Simulation summary

Task: estimate the DFT-r2SCAN result for SrAg₈Zn₄ [I4/mmm].
Answer: partial DOS of Sr 4d states at EF per eV and Sr atom 0.67, partial DOS of Ag 4d states at EF per eV and Ag atom 0.041 and partial DOS of Zn 3d states at EF per eV and Zn atom 0.007

Q: What does DFT-r2SCAN give for ScTaGe [P4/nmm]?
A: The Fermi-level DOS including spin-orbit effects is 0.46 per eV per atom.

Task: estimate the DFT-r2SCAN result for Ca₃LaMg₈ [R3m].
Answer: maximum phonon energy 36 meV

Q: What does r2SCAN + spin-orbit coupling give for holes in BiAuSeS [R3m] (remark: The undoped crystal's own electrons and holes change the coefficient by 10 μV/K or more up to 10¹⁹ per cm³ at 600 K and up to 10²⁰ at 900 K, and the second set's often at heavier doping and lower temperature too. Those values, of which some even have their sign reversed, hang on the gap, and on giving electrons and holes the same relaxation time. r2SCAN usually makes a gap too narrow. HSE06 gives these bands a gap of 0.71 eV)?
A: The thermopower S with 1e+18 carriers/cm³ at 600 K is 11 μV K⁻¹, the thermopower S with 1e+19 carriers/cm³ at 600 K is 454 μV K⁻¹, the thermopower S with 1e+20 carriers/cm³ at 600 K is 352 μV K⁻¹ and the thermopower S with 1e+21 carriers/cm³ at 600 K is 163 μV K⁻¹.

Task: estimate the DFT-HSE06 result for 9R-BaRuO3 [R-3m].
Answer: calculated smallest direct gap 1.54 eV

Task: estimate the r2SCAN+U result for BiCoO(PO₄) [P2₁/c].
Answer: enthalpy of formation -1.97 eV per atom

Q: What does r2SCAN + spin-orbit coupling give for electrons in K2SnCl6 [P21/c]?
A: The peak τ-scaled power factor σS²/τ at 300 K is 3.2 ×10¹⁰ W/(m K² s), the peak τ-scaled power factor σS²/τ at 600 K is 8.8 ×10¹⁰ W/(m K² s) and the peak τ-scaled power factor σS²/τ at 900 K is 14 ×10¹⁰ W/(m K² s).

Task: estimate the DFT-r2SCAN result for Ag2Au2Zn5 [C2/m].
Answer: CIELAB lightness L* 89, CIELAB a* (+ red, − green) 2, CIE b* 2 and CIE 1976 a,b chroma 3